First-principles data

Calculations on monoclinic NbAlSrO5 in #15 with r²SCAN yield a magnetic moment of 0.00 μB per formula unit.

With r2SCANh, we obtain for Ag2In2Te3Se in C2 a magnetic moment of 0.00 μB per formula unit.

Calculations on trigonal NiS2O6F2 in #147 with r2SCAN+U+rVV10 yield a magnetic moment of 2.00 μB per formula unit.

Calculations on NbV2Co9 in P4/mmm with r²SCAN yield a magnetic moment of 5.51 μB per formula unit.

With r²SCAN, we obtain for orthorhombic ZrEr2S5 in #62 (remark: 4f moments left out) a magnetic moment of 0.00 μB per formula unit.

Calculations on cubic EuBa2SbO6 in #225 with HSE06+D3 yield a magnetic moment of 6.0 μB per formula unit.

Calculations on monoclinic P2SBr2 in #13 with r2SCAN+D4 yield a magnetic moment of 0.00 μB per formula unit.

Calculations on hexagonal Ni6NdGe4 in #187 with LDA (remark: 4f moments left out) yield a magnetic moment of 0.00 μB per formula unit.

With r²SCAN, we obtain for BaTaNbO6 in P3 a magnetic moment of 0.00 μB per formula unit.

With r²SCAN, we obtain for Ca2ScTaO6 in P-1 a magnetic moment of 0.00 μB per formula unit.

Calculations on Ti2GeC MAX phase in P63/mmc with r²SCAN yield a magnetic moment of 0.00 μB per formula unit.

With revTPSS, we obtain for tetragonal PbIn2Y in #123 a magnetic moment of 0.00 μB per formula unit.

Calculations on monoclinic VCrLi2O4 in #12 with r2SCAN+U (remark: the magnetic order is undecided) yield a magnetic moment of 1.00 μB per formula unit.

Calculations on triclinic MoLiF6 in #2 with r2SCAN+U (remark: the magnetic order is undecided) yield a magnetic moment of 1.00 μB per formula unit.

With r2SCAN+U, we obtain for orthorhombic Cu2NaO3 in #65 a magnetic moment of 0.00 μB per formula unit.

Calculations on Au3Ga4Al2 in Immm with r²SCAN yield a magnetic moment of 0.00 μB per formula unit.

With r²SCAN, we obtain for tetragonal Cu2Sc5 in #139 a magnetic moment of 1.07 μB per formula unit.

Calculations on orthorhombic RuTaO4 in #65 with PBEsol+SOC yield a magnetic moment of 0.82 μB per formula unit.

Calculations on orthorhombic Mn2BaLiAs3 in #25 with r²SCAN yield a magnetic moment of 8.00 μB per formula unit.

With r²SCAN, we obtain for tetragonal RuNi2Ta in #131 a magnetic moment of 0.62 μB per formula unit.

Calculations on tetragonal vanadyl phosphate (VO(PO4)) in #85 with r2SCAN+U yield a magnetic moment of 0.00 μB per formula unit.

With r2SCAN+rVV10, we obtain for hexagonal Hg2K in #191 a magnetic moment of 0.00 μB per formula unit.

Calculations on monoclinic Ga7Mg2Li7O16 in #10 with GGA-PBEsol yield a magnetic moment of 0.00 μB per formula unit.

Calculations on hexagonal VBaSe3 with GGA-PBE yield a magnetic moment of 0.88 μB per formula unit.